First-principles data

Zr4V8W4C5N3 (Fmm2) was studied in MACE-MPA-0 (machine-learned potential), where its cell volume equals 1192 Å³, its number of formula units Z equals 4 and its volume per atom equals 12.42 Å³. Within PBEsol, TiCoNi2Al2 (P3m1) is found to have a cell volume V of 72.41 Å³ and a number of formula units Z of 1. Within PBEsol, HfNbC (R3m) is found to have a volume of the conventional unit cell (hexagonal axes) of 133.5 Å³, a number of formula units Z of 3 and a volume per atom of 14.84 Å³. Within HSE06, NbRuN (P4/nmm) is found to have a conventional cell volume (Z = 2) of 70.53 Å³. AgCuAsO4 (I-4) was studied in r2SCAN+D3(BJ), where its unit cell volume (14 atoms) equals 184.6 Å³ and its volume per atom equals 13.18 Å³. hexagonal CrSi2 was studied in revPBE+D3, where its volume of the unit cell (Z = 3) equals 100.9 Å³ and its volume per atom equals 11.21 Å³. MnCo2Se4 (C2/m) was studied in SevenNet-l3i5 (machine-learned potential), where its cell volume V (14 atoms) equals 236.3 Å³. SnGe2SeTe2 (P3m1) was studied in PBEsol, where its conventional cell volume equals 157.6 Å³ and its number of formula units Z equals 1. Within PET-MAD-S 1.6 (machine-learned potential), ordered In0.5Ga0.5As (Pmc21) is found to have a unit cell volume (8 atoms) of 204.5 Å³ and a volume per atom of 25.56 Å³. MgO (P63/m) was studied in LDA, where its cell volume V equals 166.0 Å³ and its number of formula units Z equals 6. Within r²SCAN, Zn2CdSe3 (Cmc21) is found to have a cell volume (Z = 4) of 590.5 Å³. Within r²SCAN, NbTi2C3 (P-3m1) is found to have a unit cell volume of 63.14 Å³ and a number of formula units Z of 1. Ti3WAl2 (P4/mmm) was studied in PBEsol, where its cell volume (6 atoms) equals 94.80 Å³ and its volume per atom equals 15.80 Å³. Within PBEsol, Ti3AlN4 (Pm-3m) is found to have a cell volume of 73.10 Å³ and a number of atoms in the cell of 8. Within r²SCAN, Ba2Au4In2Al (I4/mmm) is found to have a conventional cell volume of 467.6 Å³ and a number of formula units Z of 2. Within SCAN+rVV10, CrB3 (R-3m) is found to have a unit cell volume (hexagonal axes, 24 atoms) of 187.3 Å³ and a volume per atom of 7.804 Å³. Ba2Ir4CuSb3 (P-4m2) was studied in r²SCAN, where its unit-cell volume (Z = 1) equals 219.6 Å³ and its volume per atom equals 21.96 Å³. Sb2SiS5 (P-1) was studied in r2SCAN+rVV10, where its volume of the unit cell (Z = 8) equals 1642 Å³. ZrTiS2Se2 (P3m1) was studied in r2SCAN+rVV10, where its volume of the conventional unit cell equals 135.0 Å³ and its number of atoms in the cell equals 6. BaCoSn3 (I4mm) was studied in SevenNet-l3i5 (machine-learned potential), where its unit cell volume (Z = 2) equals 261.6 Å³ and its volume per atom equals 26.16 Å³. Within r²SCAN, MgRhGe (P4/nmm) is found to have a unit cell volume of 101.6 Å³ and a number of atoms in the cell of 6. Within PBEsol, BaZnO2 (Cmcm) is found to have a unit cell volume of 242.2 Å³, a number of formula units Z of 4 and a volume per atom of 15.14 Å³. Cs2GeS3 (C2/m) was studied in r2SCAN+rVV10, where its cell volume equals 800.6 Å³, its number of formula units Z equals 4 and its volume per atom equals 33.36 Å³. ScAgZrS4 (Imma) was studied in r2SCAN+rVV10, where its unit-cell volume equals 611.0 Å³ and its number of formula units Z equals 4.